Computed values

| Formula | Method | Ideal work of separation [J m⁻²] | Smallest cross-interface atomic separation [Å] | Interfacial dipole shift [eV] |
|---|---|---|---|---|
| ThCl4(101) with a cubic CdS(110) overlayer | r2SCAN+rVV10 | 0.38 | 2.70 | -0.46 |